Formula  Symmetry  Case  Theory  Surface IP [eV]
SrO3  Aea2  (100) surface, 8.8 Å film  HSE12  5.49
ThNI(001) surface  No. 129  top layer I, then Th, from the bulk band edges  r2SCAN+rVV10  6.18